Simulation summary

GaInPt2 in Pmmn, wavelength: 1200, thickness: 10
functional: r2SCAN
volume-normalized absorption cross-section of a small spherical particle in water, averaged over λ = 400–700 nm: 15.7 μm² per μm³
volume-normalized absorption cross-section of a small spherical particle in water, averaged over λ = 700–1350 nm: 7.1 μm² per μm³
mean imaginary relative permittivity ε″ due to interband transitions in the 800–2500 nm range: 20.4